First-principles data

gallium(II) selenide (P-6m2), positive charge carriers (holes) | HSE06+SOC | thermopower at 900 K for a doping level of 1e+18 cm⁻³: 574 μV/K | thermopower at 900 K for a doping level of 1e+19 cm⁻³: 376 μV/K | thermopower at 900 K for a doping level of 1e+20 cm⁻³: 187 μV/K | thermopower at 900 K for a doping level of 1e+21 cm⁻³: 32 μV/K
A15 Nb3Si (Pm-3n), -2.4% biaxial strain in the (111) plane | PBEsol+DMFT | maximum dynamically screened moment of a d shell in the paramagnetic state: 0.127 μ_B | largest instantaneous d-shell moment m_inst: 1.724 μ_B | ratio of the quasiparticle effective mass to the band mass: 1.106
RbNa2I3 (Immm) | r2SCAN+rVV10 | calculated direct band gap with SOC: 3.81 eV
magnesium hexafluoroantimonate (C2) | r2SCAN+rVV10 shifted to the HSE06 gap | photon energy at which the direct absorption coefficient reaches 1 μm⁻¹: 6.94 eV | calculated energy difference ΔE (absorption onset minus band gap): 0.04 eV | photon energy at which the direct absorption coefficient reaches 10 μm⁻¹: 7.64 eV | direct contribution to the absorption coefficient at 589 nm: 0.00 per μm | photovoltaic efficiency limit of a 0.5 μm film from direct optical transitions: 0.0 %